BaLaPd2 (P4/mmm, No. 123) was studied in GAM, where its volume of the conventional unit cell (4 atoms) equals 117.2 Å³.